Computed values

Calculations on cubic strontium titanate (Pm-3m) with DFT (r2SCAN) yield a volume of the conventional unit cell (5 atoms) of 59.65 Å³.

Calculations on SnIn2Au2Sb (P-4m2) with HISS yield a volume of the conventional unit cell (Z = 1) of 147.1 Å³.

With DFT (r2SCAN), we obtain for WNb2Lu3O12 (P-1) a unit-cell volume of 439.2 Å³, a number of atoms in the cell of 36 and a volume per atom of 12.20 Å³.

Calculations on SnSr6SiO2 (Fm-3m) with optPBE-vdW yield a unit cell volume of 1073 Å³ and a number of atoms in the cell of 40.

With LAK, we obtain for CsLiCdSe2 (I-4m2) a unit cell volume (Z = 2) of 298.4 Å³ and a volume per atom of 29.84 Å³.

With DFT-PBE, we obtain for UBi (Pm-3m) a cell volume V of 56.32 Å³ and a number of atoms in the cell of 2.

Calculations on Al2PuCl8 (C2/c) with r2SCAN+rVV10 yield a cell volume (44 atoms) of 1201 Å³.

Calculations on Ni2VTiGe4 (I4/mmm) with DFT-PBEsol yield a unit cell volume (16 atoms) of 215.2 Å³ and a volume per atom of 13.45 Å³.

Calculations on Zn2NCl (Pna2_1) with DFT (r2SCAN) yield a conventional cell volume of 269.8 Å³, a number of formula units Z of 4 and a volume per atom of 16.86 Å³.

Calculations on niobium monohydride (NbH) (Fm-3m) with DFT-PBE yield a cell volume (Z = 4) of 80.72 Å³.

With PET-MAD-S 1.6 (machine-learned potential), we obtain for indium (In) (I4_1/amd) a cell volume of 107.7 Å³ and a number of atoms in the cell of 4.

With r2SCAN+rVV10, we obtain for AlNa4Se3 (C2/m) a conventional cell volume (Z = 4) of 788.8 Å³.

Calculations on Sn3GaHf5 (P6_3/mcm) with DFT-PBEsol yield a volume of the conventional unit cell of 364.1 Å³ and a number of formula units Z of 2.

Calculations on Ga2InScO6 (P-3m1) with DFT (r2SCAN) yield a unit cell volume (Z = 1) of 112.5 Å³.

Calculations on Ca3Al2As4 (C2/c) with DFT-PBEsol yield a conventional cell volume (36 atoms) of 850.1 Å³ and a volume per atom of 23.61 Å³.

With vdW-DF3-opt1, we obtain for NbMoZrN3 (P3m1) a unit cell volume of 64.97 Å³, a number of formula units Z of 1 and a volume per atom of 10.83 Å³.

With PET-OMat-S (machine-learned potential), we obtain for AlNO4 (I-4) a unit cell volume of 136.6 Å³, a number of formula units Z of 2 and a volume per atom of 11.39 Å³.

With DFT-PBEsol, we obtain for strontium oxide (SrO) (P6_3/mmc) a volume of the unit cell of 66.60 Å³ and a number of atoms in the cell of 4.

Calculations on BeCd2Se3 (P3m1) with DFT (r2SCAN) yield a conventional cell volume of 297.7 Å³ and a number of atoms in the cell of 12.

Calculations on Sn2InTe2Br (P2_1/m) with r2SCAN+rVV10 yield a volume of the unit cell of 384.8 Å³ and a number of atoms in the cell of 12.

With DFT-PBEsol, we obtain for NiUAs2 (P4/nmm) (remark: not the ground state) a unit cell volume of 136.3 Å³ and a number of atoms in the cell of 8.

With r2SCAN+U, we obtain for Mn7Co3O11 (P2_1) a unit cell volume of 509.9 Å³ and a number of atoms in the cell of 42.

Calculations on In2Ir (Fddd) with DFT-PBE yield a cell volume (Z = 16) of 985.0 Å³ and a volume per atom of 20.52 Å³.

With WC, we obtain for 2H-silver gallium oxide (P6_3/mmc) a cell volume (8 atoms) of 96.98 Å³ and a volume per atom of 12.12 Å³.

Calculations on Mn3HgTe4 (P-4m2) with r2SCAN+rVV10 yield a cell volume (Z = 1) of 253.8 Å³ and a volume per atom of 31.73 Å³.

Calculations on Mn4BiCsTe3 (Amm2) with r2SCAN+rVV10 yield a cell volume (Z = 2) of 623.2 Å³.

With DFT (LDA), we obtain for AlGa5N6 (P3m1) a conventional cell volume of 131.5 Å³, a number of formula units Z of 1 and a volume per atom of 10.96 Å³.

With DFT-PBE, we obtain for NbBaAsO6 (P312) a cell volume of 135.9 Å³, a number of formula units Z of 1 and a volume per atom of 15.10 Å³.

Calculations on Au3La3Sb2AsH3 (R3) with DFT (r2SCAN) yield a cell volume (hexagonal axes) of 731.7 Å³ and a number of formula units Z of 3.

Calculations on SnAg2BeTe4 (I-4) with PET-OMat-S (machine-learned potential) yield a volume of the unit cell (16 atoms) of 495.4 Å³.

Calculations on Ni2CuSn (Pm-3m) with DFT-PBE yield a unit cell volume (16 atoms) of 217.1 Å³.

With DFT-PBE, we obtain for HfSiZrTiO8 (Pmm2) a cell volume V (12 atoms) of 214.4 Å³.